Calculated properties

In₇Zn₂ in P-31m, No. 162, lattice parameters set to In₇Pb₂ values | PET-OMat-S (machine-learned potential) (remark: without LO-TO splitting) | highest-frequency Γ mode without LO–TO splitting 83 cm⁻¹
GaIn₂Pt₉ in P4/mmm, No. 123 | r²SCAN | Pt 5d partial density of states at the Fermi level per eV per Pt atom 0.82 | In 5s partial density of states at the Fermi level per eV per In atom 0.17 | In 5p partial density of states at the Fermi level per eV per In atom 0.10 | Ga 4s partial density of states at the Fermi level per eV per Ga atom 0.13 | Ga 4p partial density of states at the Fermi level per eV per Ga atom 0.12
AlGaHgSe₂Te₂ in C2, No. 5 | GGA-PBEsol | volume 28.6 A^3/atom
Sb₄Se₇Sn in P2₁/m, No. 11 | r²SCAN+rVV10 | ΔE_f -0.31 eV/atom
CuLa₂Zn₃ in Pmm2, No. 25 | r²SCAN | closest Cu–Zn contact distance 2.61 angstrom | nearest-neighbour spacing d(Zn–Zn) 2.62 angstrom | closest La–Cu contact distance 3.16 angstrom | closest La–Zn contact distance 3.16 angstrom
BaSiO3 in R-3m, N on O's site, site 9e at 0.5 0 0 | r²SCAN with HSE06 band edges | zero-phonon energy for electron capture at a centre of charge 0 3.51 eV | reorganisation energy λ for electron capture by a centre of charge 0 1.31 eV | average phonon energy for electron capture in charge state 0 68 meV | lower limit on the Huang–Rhys factor for electron capture by a center of charge 0 19.4 | classical barrier for nonradiative electron capture in the 0 charge state 0.93 eV | free-to-bound emission peak (radiative electron capture, initial q = 0) 2.20 eV
Pd₂Tl in Pnma, No. 62 | r²SCAN | imaginary part of the interband dielectric function at 0.5 eV 42 | imaginary part of the interband dielectric function at 0.75 eV 34 | imaginary part of the interband dielectric function at 1 eV 43 | imaginary part of the interband dielectric function at 1.25 eV 39 | imaginary part of the interband dielectric function at 1.5 eV 27 | imaginary part of the interband dielectric function at 2 eV 16
C₁₂H₁₉Cl₂N₃OPd in P-1, No. 2 | HSE | calculated band gap 4.16 eV